Simulation summary

- AgCuSe (copper silver selenide) (Cmcm, orthorhombic): r2SCAN K/G 2.96, speed of longitudinal sound waves 3.04 km/s, transverse acoustic velocity 1.47 km/s, Debye-averaged speed of sound 1.65 km/s, T$_{Debye}$ 181 K, minimum lattice thermal conductivity κ$_{min}$ 0.45 W m⁻¹ K⁻¹
- K2CuVS4 (Fddd): r2SCAN+rVV10 K/G 1.98, speed of longitudinal sound waves 4.00 km/s, transverse acoustic velocity 2.20 km/s, Debye-averaged speed of sound 2.45 km/s, T$_{Debye}$ 253 K, minimum lattice thermal conductivity κ$_{min}$ 0.56 W m⁻¹ K⁻¹
- CsC2N7O6 (P-1): r2SCAN K/G 2.01, speed of longitudinal sound waves 2.47 km/s, transverse acoustic velocity 1.35 km/s, Debye-averaged speed of sound 1.51 km/s, T$_{Debye}$ 183 K, minimum lattice thermal conductivity κ$_{min}$ 0.48 W m⁻¹ K⁻¹
- Ag1 O6 Sb1 W1 (P$\bar{3}$1c, trigonal): r2SCAN K/G 3.20, speed of longitudinal sound waves 4.03 km/s, transverse acoustic velocity 1.89 km/s, Debye-averaged speed of sound 2.13 km/s, T$_{Debye}$ 266 K, minimum lattice thermal conductivity κ$_{min}$ 0.77 W m⁻¹ K⁻¹
- Ag3 Cs1 Er2 Te5 (Cmcm, orthorhombic): r2SCAN+rVV10 K/G 2.00, speed of longitudinal sound waves 3.05 km/s, transverse acoustic velocity 1.67 km/s, Debye-averaged speed of sound 1.87 km/s, T$_{Debye}$ 178 K, minimum lattice thermal conductivity κ$_{min}$ 0.36 W m⁻¹ K⁻¹
- C$_{6}$H$_{4}$BrCu$_{2}$N$_{5}$ (Cc, monoclinic): r2SCAN+rVV10 K/G 1.90, speed of longitudinal sound waves 4.50 km/s, transverse acoustic velocity 2.50 km/s, Debye-averaged speed of sound 2.79 km/s, T$_{Debye}$ 371 K, minimum lattice thermal conductivity κ$_{min}$ 1.1 W m⁻¹ K⁻¹
- Ir2 Ni3 Pt2 (C2/m, monoclinic): r2SCAN (remark: metallic, and in good metals electrons carry most of the heat) K/G 2.40, speed of longitudinal sound waves 4.82 km/s, transverse acoustic velocity 2.49 km/s, Debye-averaged speed of sound 2.79 km/s, T$_{Debye}$ 352 K, minimum lattice thermal conductivity κ$_{min}$ 0.98 W m⁻¹ K⁻¹
- Al1 Ni1 O4 Sc1 (Imma, orthorhombic): r2SCAN+U K/G 2.06, speed of longitudinal sound waves 8.64 km/s, transverse acoustic velocity 4.69 km/s, Debye-averaged speed of sound 5.23 km/s, T$_{Debye}$ 713 K, minimum lattice thermal conductivity κ$_{min}$ 2.1 W m⁻¹ K⁻¹
- Ba2 Fe2 Li1 N3 (C2/c, monoclinic): r2SCAN K/G 2.18, speed of longitudinal sound waves 4.59 km/s, transverse acoustic velocity 2.45 km/s, Debye-averaged speed of sound 2.73 km/s, T$_{Debye}$ 316 K, minimum lattice thermal conductivity κ$_{min}$ 0.79 W m⁻¹ K⁻¹
- Ba3 O9 Ti2 V1 (C2/m, monoclinic): r2SCAN+U K/G 1.40, speed of longitudinal sound waves 7.04 km/s, transverse acoustic velocity 4.26 km/s, Debye-averaged speed of sound 4.71 km/s, T$_{Debye}$ 601 K, minimum lattice thermal conductivity κ$_{min}$ 1.6 W m⁻¹ K⁻¹
- Cu1 Mn1 O4 Pd1 (Imma, orthorhombic): r2SCAN+U K/G 3.39, speed of longitudinal sound waves 6.06 km/s, transverse acoustic velocity 2.79 km/s, Debye-averaged speed of sound 3.14 km/s, T$_{Debye}$ 421 K, minimum lattice thermal conductivity κ$_{min}$ 1.3 W m⁻¹ K⁻¹
- Ag3 Bi1 Mg4 (R$\bar{3}$m, rhombohedral): r2SCAN (remark: metallic, and in good metals electrons carry most of the heat) K/G 2.96, speed of longitudinal sound waves 3.52 km/s, transverse acoustic velocity 1.70 km/s, Debye-averaged speed of sound 1.91 km/s, T$_{Debye}$ 207 K, minimum lattice thermal conductivity κ$_{min}$ 0.51 W m⁻¹ K⁻¹